* Co2 Si2 W1 [I4/mmm, tetragonal]: MACE-MPA-0 (machine-learned potential) conventional cell volume 116.4 Å³, number of formula units Z 2, volume per atom 11.64 Å³
* Fe1 Mn1 Ni6 [P4/mmm, tetragonal]: SevenNet-0 (machine-learned potential) volume of the conventional unit cell 89.24 Å³, number of atoms in the cell 8